DFT results

Formula	Symmetry	Functional	Result
niobium titanium nitride (Nb4TiN5)	I4/mmm	PBE	unit cell volume 211.8 Å³; number of formula units Z 2
ZnTe	R-3m	HSE06+D3(BJ)	volume of the unit cell (hexagonal axes) 316.1 Å³; number of formula units Z 6; volume per atom 26.34 Å³
copper iron palladium oxide (Cu3FePdO8)	R3m	r²SCAN	cell volume (hexagonal axes) 426.3 Å³; number of atoms in the cell 39
ScAuAl intermetallic	P-62c	r²SCAN	unit-cell volume (Z = 6) 331.0 Å³
Ir2PtNiAl4	P4mm	r2SCAN+rVV10	cell volume V (8 atoms) 105.4 Å³
scandium cobalt zinc germanide (ScCo2ZnGe2)	P-3m1	PBEsol	unit cell volume (Z = 1) 84.08 Å³
nickel platinum phosphide (NiPtP4)	P2_1/c	r2SCAN+rVV10	unit cell volume (Z = 2) 174.1 Å³
Pb4Ge3Sn	Cmm2	PBEsol	conventional cell volume 525.5 Å³; number of formula units Z 2; volume per atom 32.85 Å³
Cd2SeTe	Cm	bond-order (force field)	volume of the conventional unit cell 734.8 Å³; number of formula units Z 6
barium strontium titanium oxide (Ba2SrTi3O9)	Amm2	SevenNet-l3i5 (machine-learned potential)	volume of the conventional unit cell 394.2 Å³; number of formula units Z 2
FeTeSe	Pmn2_1	r²SCAN	volume of the unit cell 134.2 Å³; number of formula units Z 2
BaGaN	P4/nmm	vdW-DF3-opt2	cell volume 130.2 Å³; number of formula units Z 2
cubic SrZrO3	Pm-3m	rev-vdW-DF2	unit cell volume 72.46 Å³; number of formula units Z 1; volume per atom 14.49 Å³
LiMg2AlV4O8	I-42d	r2SCAN+U	unit cell volume 606.7 Å³; number of formula units Z 4; volume per atom 9.480 Å³
Zn2P2S6	C2/c	r2SCAN+rVV10	unit cell volume (Z = 16) 3544 Å³
Rb3TbI6	C2	r2SCAN+rVV10	cell volume V (20 atoms) 1029 Å³; volume per atom 51.45 Å³
NbTa intermetallic	Cmmm	r²SCAN	volume of the unit cell 72.18 Å³; number of formula units Z 2
nickel ruthenium silicide (Ni7RuSi12)	C222	r²SCAN	volume of the conventional unit cell (Z = 2) 509.4 Å³; volume per atom 12.74 Å³
Bi4GeS7	P21/m	vdW-DF-cx	cell volume (24 atoms) 578.4 Å³; volume per atom 24.10 Å³
Ag	-	PET-OMAD-S (machine-learned potential)	unit cell volume 66.40 Å³; number of atoms in the cell 4; volume per atom 16.60 Å³
Sr4Ca2SnGeS8	C2/m	r²SCAN	unit cell volume (32 atoms) 810.7 Å³; volume per atom 25.34 Å³
Mn2Pd3Au2 intermetallic	C2/m	r²SCAN	cell volume V (Z = 2) 219.2 Å³
potassium sodium cobalt oxide (KNaCoO3)	Cmcm	r2SCAN+U	unit-cell volume (24 atoms) 328.3 Å³; volume per atom 13.68 Å³
cesium potassium osmium oxide (CsKOsO4)	I-4	PBEsol	unit cell volume 352.4 Å³; number of atoms in the cell 14